Computed values

According to r2SCAN with HSE06 band edges, Zn vacancy in Zn4SeS3 in P-43m (remark: further charges may be stable) has an emission width at 300 K (electron capture at charge -1) of 0.35 eV. According to r2SCAN+rVV10 with HSE06 band edges, H$_{i}$ in CuP$_2$Se in Pbca has an emission width at 300 K (hole capture at charge 0) of 0.28 eV. According to r2SCAN with HSE06 band edges, As$_{Ga}$ in Ga$_8$As$_7$P in F$\bar{4}$3m (site 16e at 0.13 0.13 0.13) (remark: further charges may be stable) has an emission width at 300 K (electron capture at charge +1) of 0.22 eV. At the r2SCAN with HSE06 band edges level, V$_{O}$ in Ba$_3$(BO$_3$)As in P6$_3$/mmc (remark: further charges may be stable) shows an emission width at 300 K (electron capture at charge +1) of 0.57 eV. According to r2SCAN with HSE06 band edges, Ru$_{Ga}$ in zinc-blende GaAs in F$\bar{4}$3m has an emission width at 300 K (electron capture at charge +1) of 0.25 eV. At the r2SCAN with HSE06 band edges level, N$_{O}$ in ZrSiO$_4$ in I4$_1$/amd shows an emission width at 300 K (electron capture at charge 0) of 0.70 eV. According to r2SCAN with HSE06 band edges, F$_{S}$ in Zn$_3$BeS$_4$ in I$\bar{4}$2m has an emission width at 300 K (hole capture at charge -1) of 0.56 eV. According to r2SCAN with HSE06 band edges, N on O's site in AgAsTeO6 in P-31c has an emission width at 300 K (hole capture at charge -1) of 0.32 eV. According to r2SCAN with HSE06 band edges, V$_{N}$ in Ba$_3$NF$_3$ in P2$_1$/m (remark: further charges may be stable) has an emission width at 300 K (hole capture at charge +1) of 0.45 eV. At the r2SCAN with HSE06 band edges level, O on F's site in Ba2Y(CO3)2F3 in Pbcn (site 8d at 0.09 0.15 0.58) shows an emission width at 300 K (electron capture at charge 0) of 0.72 eV. At the r2SCAN with HSE06 band edges level, O vacancy in beta-Sr2SiO4 in P21/c (site 4e at 0.15 0.68 0.64) (remark: further charges may be stable) shows an emission width at 300 K (hole capture at charge 0) of 0.76 eV. At the r2SCAN with HSE06 band edges level, Nd on Te's site in MgTe2O5 in Pbcn (remark: further charges may be stable) shows an emission width at 300 K (electron capture at charge 0) of 0.68 eV. At the r2SCAN with HSE06 band edges level, Ni$_{Al}$ in SrAl$_2$GeO$_6$ in C2/c shows an emission width at 300 K (hole capture at charge -1) of 0.71 eV. At the r2SCAN with HSE06 band edges level, a vanadium-on-Rh substitution in Sr$_2$RhTaO$_6$ in I4/m shows an emission width at 300 K (hole capture at charge 0) of 0.52 eV. According to r2SCAN with HSE06 band edges, P$_{Al}$ in In$_3$AlP$_4$ in P$\bar{4}$3m has an emission width at 300 K (hole capture at charge +1) of 0.29 eV. At the r2SCAN with HSE06 band edges level, Se$_{As}$ in MgAs$_2$ in I4$_1$22 shows an emission width at 300 K (hole capture at charge 0) of 0.40 eV.